Ca3CuMg2 in Cmcm | r2SCAN meta-GGA | P(E_F): 3 %